Compound & Symmetry & Functional & Remark & Result \\
\hline
ZrCrSi & No. 129 & PBE & - & total magnetic moment per formula unit 0.00 μB \\
CrMnPt4Al2 & P4mm & r²SCAN & - & magnetic moment per formula unit 0.00 μB \\
Ce3Al & No. 194 & optB86b-vdW & - & total spin moment per formula unit 1.69 μB \\
Ti7Sn8SbF48 & No. 123 & r²SCAN & - & magnetic moment per formula unit 0.00 μB \\
Li2PtSe2 & No. 71 & r2SCAN+rVV10 & - & net magnetic moment 0.00 μB/formula unit \\
CdCl2-type nickel(II) chloride & - & rev-vdW-DF2 & other calculations of this phase find no net moment & total magnetic moment 2.00 μB per formula unit \\
MnTe2 & Pa-3 & revPBE & other calculations of this phase find no net moment & net magnetisation 3.27 μB per formula unit \\
PS2 & No. 164 & optB86b-vdW & - & total spin moment per formula unit 0.00 μB \\
Ag6Mn5PoF36 & No. 1 & r2SCAN+U & the magnetic order is undecided & total magnetic moment 11.00 μB per formula unit \\
NaCd3O4 & No. 221 & r²SCAN & the magnetic order is undecided & total magnetic moment 0.65 μB/formula unit \\
LaZn2 & No. 74 & r²SCAN & - & net moment per formula unit 0.00 μB \\
VTe (vanadium monotelluride) & No. 63 & HSE06 & - & net magnetic moment 0.00 μB/formula unit \\